Computed values

## OsSb2O7 (P21/c)
r²SCAN+rVV10 results
enthalpy of formation: -1.37 eV per atom

## O₁₂Sc₄Ti₃ (P1)
r²SCAN results
max. thickness-shear k²: 7.8 %
maximum e31,f: 1.56 C/m2
maximum harvesting FOM (e31,f)²/(ε_0ε_r): 8.1 GPa

## Ca₃GeN₃ (R-3), (01-12)-oriented surface, terminated by Ca over N, from the bulk band edges
r²SCAN results
E_vac − E_VBM: 3.03 eV

## Pd₃Pt₄W₂ (C2/m)
r²SCAN results
unscreened Drude plasma frequency ħω_p: 3.64 eV
minimum unscreened plasma energy over polarizations: 2.99 eV
percentage of solar radiation absorbed by an opaque slab: 38 %
luminous transmittance of a 10 nm thick film: 10 %
hyperbolic bandwidth: 0.00 eV
⟨ε2^inter⟩ (800–2500 nm): 42

## ClDyO₄W (C2/m)
r²SCAN results
average Bader charge of Dy: 2.28 e
average Bader charge of W: 3.00 e
average Bader charge of O: -1.13 e
average Bader charge of Cl: -0.74 e

## Sc2Co5GaSi2 (P4/mbm)
r²SCAN results
Vzz at the Sc nucleus: 2.84 ×10²¹ V/m²
electric field gradient asymmetry η at the scandium nucleus: 0.55
modulus of the scandium nuclear quadrupole coupling e²Qq/h: 15.1 MHz
max. NQR freq. (Sc): 3.13 MHz
Vzz at the Ga nucleus: 2.25 ×10²¹ V/m²
electric field gradient asymmetry η at the gallium nucleus: 0.00

## Cu₂OTi₄ (Fd-3m)
r²SCAN results
mass density: 6.02 g/cm3
energy above the lowest-energy combination of other phases: -37 meV per atom
cohesive energy per atom: 5.17 eV per atom
DOS at the Fermi level: 0.57 per eV per atom

## AlNaNpO₅ (C2/c)
r²SCAN results
electron effective mass mn* (density of states): 6.5 m0
NC (300 K): 4.2e+20 cm⁻³
CB1–CB2 separation within the CBM spin channel: 0.00 eV
hole DOS mass mdh: 47 m0
effective valence band density of states (300 K): 8e+21 cm⁻³
separation of the two highest valence bands in the VBM spin channel: 0.00 eV

## crystalline Ag on amorphous HfO2 with 2 O/nm² between them
r²SCAN results
remark: a learned potential made the glass; this method failed its lab check
WF_eff: 5.382 eV

## MgRh₂V (P4/mmm)
PET-OMat-S (machine-learned potential) results
frequency of the lowest Γ-point optical mode (negative values denote imaginary frequencies): 107.6 cm-1

## TiBr₂ (titanium dibromide) (P-3m1)
r²SCAN+U+rVV10 shifted to the HSE06 gap results
ordinary refractive index at 589 nm: 2.11
index of refraction for c-polarized light (589 nm): 1.96

## NbRu5CoAl5 (I-4m2), at 3 GPa
HSE06 results
N(E) within ~0.4 eV of EF: 0.322 states/eV per atom

## Bi₂CeK₃Se₆ (C2/m)
r²SCAN+rVV10 results
enthalpy of formation: -1.30 eV per atom

## BPS₄ (boron thiophosphate) (I-4)
r²SCAN results
shear modulus of elasticity: 31 GPa
Young's modulus of elasticity: 76 GPa

## m-zirconia, Sc_Zr-Ca_Zr complex
HSE06 results
remark: the host may rearrange around Ca_Zr–Sc_Zr(-1)
spin magnetic moment in the -1 charge state: 0 μB

## quartz-type germanium dioxide, electron carriers
PBEsol on HSE06 bands results
drift mobility along the a axis at 300 K: 91 cm²/(V s)
μ_drift (∥ c, 300 K): 110 cm²/(V s)

## Cu3Si (Pm-3m)
r²SCAN results
average frequency weighted by the Cu partial VDOS: 162 cm-1
average frequency weighted by the Si partial VDOS: 253 cm-1

## AuHfN (Pmmn)
r²SCAN results
average Bader charge of Au: -0.60 e
average Bader charge of Hf: 2.33 e
average Bader charge of N: -1.73 e

## Zn₂SnO₄ (zinc orthostannate) (P4₁22)
DD-RSH-CAM with spin-orbit coupling results
theoretical band gap Eg: 4.76 eV

## MoSi₂/AlGaSb₂(001) Schottky junction
r²SCAN results
interfacial energy σ: 1.92 J m-2

## MgS₄Sc₈ (I4/m)
r²SCAN results
real part ε1 of the complex permittivity for 633 nm light: 0.71
imaginary permittivity ε″ at 633 nm: 12

## La₃Ni₂Pt₇ (R-3m)
r²SCAN results
magnetic moment per atom: 0.11 μB per atom

## TiMo2AlC2 (P63/mmc)
PBEsol results
mass density: 6.78 g/cm3
energy above the lowest-energy combination of other phases: -18 meV per atom
DOS at the Fermi level: 0.48 per eV per atom

## Pd₃Te₈V (C2/m)
r²SCAN+rVV10 results
exfoliation energy: 34.7 meV/Å^2
energy per atom required to isolate a layer from the bulk: 161 meV per atom
E_exf (lower-energy stacking): 35.3 meV/Å^2
monolayer density of states at the Fermi level: 0.49 per eV per atom
work function of the layer: 4.90 eV